First-principles data

compound & space group & theory & adsorption energy of O by BEEF-vdW [eV] & adsorption energy of CO by BEEF-vdW [eV] & adsorption energy of O less that of CO by BEEF-vdW [eV] \\
\hline
GaPt$_{6}$Ge (101) & I$\bar{4}$2m & BEEF-vdW, on RPBE's structures & 1.17 & -1.56 & 2.73 \\